Calculated properties

With DFT (PBE), we obtain for tetragonal CdSbAlS4 (space group I-4, tetragonal) a unit cell volume of 362.1 Å³, a number of atoms in the cell of 14 and a volume per atom of 25.86 Å³.
Calculations on nickeline (NiAs) with DFT (PBEsol) yield a unit cell volume of 55.83 Å³ and a number of atoms in the cell of 4.
With DFT (r2SCAN), we obtain for orthorhombic PbSiCSn (space group Pmm2, orthorhombic) a unit cell volume (8 atoms) of 173.1 Å³.
Calculations on trigonal In4Ag3Ni5 (space group P3m1, trigonal) with DFT (PBEsol) yield a unit cell volume (12 atoms) of 181.5 Å³ and a volume per atom of 15.13 Å³.
Calculations on trigonal GaInSbAs (space group P3m1, trigonal) with PBE+D3(BJ) yield a unit cell volume of 345.7 Å³, a number of formula units Z of 3 and a volume per atom of 28.80 Å³.
Calculations on zircon-type ThGeO4 with r2SCAN+D3(BJ) yield a unit cell volume (24 atoms) of 343.3 Å³.
Calculations on orthorhombic Ta2C (space group Pnnm, orthorhombic) with DFT (r2SCAN) yield a unit cell volume (6 atoms) of 82.68 Å³.
Calculations on orthorhombic PtY2Ge (space group Amm2, orthorhombic) with DFT (r2SCAN) yield a unit cell volume (8 atoms) of 181.3 Å³.